{"formula": "Ca₂Cu₆P₅", "sg": "I4/mmm, #139", "xc": "r2SCAN", "magnetic moment [μB/formula unit]": 0.00}
{"formula": "WCu₃", "sg": "P-3m1, #164", "xc": "r2SCAN", "magnetic moment [μB/formula unit]": 0.00}
{"formula": "Ca₂LaFe₃O₉", "sg": "P-3m1, #164", "xc": "HSE06", "remark": "another spin order may be lower", "magnetic moment [μB/formula unit]": 12.99}
{"formula": "In₂SnO₅", "sg": "Pnma, #62", "xc": "r2SCAN+rVV10", "magnetic moment [μB/formula unit]": 0.00}